Computed values

SiTi (space group #225) was studied in r2SCAN, where its unit cell volume (8 atoms) equals 131.8 Å³ and its volume per atom equals 16.47 Å³. Within r2SCAN, Sc2RuAg2 (space group #139) is found to have a cell volume V (10 atoms) of 177.2 Å³. Within PBEsol, Cd2Mg3ZnO6 (space group P1) is found to have a cell volume V of 158.7 Å³ and a number of atoms in the cell of 12. C28H10F8S4 (space group P21/c) was studied in rVV10, where its unit cell volume (Z = 2) equals 1126 Å³.